Simulation summary

According to DFT-r2SCAN, Li7NpO6 (R3) has a net magnetization of 0.17 T. At the DFT-r2SCAN level, YNiPt₂ (P4/mmm, tetragonal) shows a net magnetization of 0.092 T and a Fermi-level spin polarization of -69 %.